Computed values

At the DFT-HSE06 level, cubic Li4V4Os4SnPb3 [P-43m, #215] shows a formation energy referenced to the F-43m phases of LiVOsSn and LiVOsPb of 0.175 meV per atom.